| Compound | Symmetry | Theory | Volume of the conventional unit cell [Å³] | Number of atoms in the cell |
|---|---|---|---|---|
| FePO4 | Cmcm | r²SCAN+U | 259.9 | 24 |